## orthorhombic Cu$_{2}$SnGeO$_{6}$ in Pmm2
HSE06+D3(BJ) results
remark: not the ground state; doubtful: the cell and its end members may not have kept one structure
enthalpy of mixing ΔH$_{mix}$ from the Pmma end members CuGeO$_{3}$ and CuSnO$_{3}$: 27.80 meV atom⁻¹